First-principles data

compound & symmetry & functional & result \\
\hline
Te2S3 & C2, monoclinic & r²SCAN+rVV10 & volume of the unit cell (Z = 30) 4296 Å³ \\
Ba2IrO3 & Immm & SevenNet-0 (machine-learned potential) & unit-cell volume 218.5 Å³; number of atoms in the cell 12 \\
LaMgNO & Pca2_1, orthorhombic & GGA-PBEsol & cell volume (16 atoms) 247.7 Å³ \\
Ni6FeMn & P4/mmm, tetragonal & SevenNet-l3i5 (machine-learned potential) & unit cell volume (Z = 1) 88.91 Å³; volume per atom 11.11 Å³ \\
Rb2O & P2_1/c, monoclinic & r²SCAN+rVV10 & cell volume 298.6 Å³; number of atoms in the cell 12 \\
Ta6TiHfSi4 & Amm2, orthorhombic & PET-OMat-S (machine-learned potential) & cell volume V (24 atoms) 392.8 Å³ \\
OsZrB & Pmma, orthorhombic & r²SCAN & unit cell volume 241.0 Å³; number of atoms in the cell 18; volume per atom 13.39 Å³ \\
SnGe5S2Se4 & C2/m & GGA-PBEsol & unit cell volume 523.0 Å³; number of formula units Z 2 \\
ZrHf3O & Cm, monoclinic & r²SCAN & cell volume (20 atoms) 371.6 Å³ \\
TiTaSi2 & Cmmm, orthorhombic & r²SCAN & volume of the conventional unit cell (Z = 2) 120.8 Å³ \\
GeSb2Te4 & I-4m2 & r²SCAN & volume of the conventional unit cell (Z = 2) 445.4 Å³; volume per atom 31.81 Å³ \\
rutile SnO2 & P4_2/mnm, tetragonal & PET-OMat-S+D3(BJ) (machine-learned potential) & cell volume 74.52 Å³; number of formula units Z 2; volume per atom 12.42 Å³ \\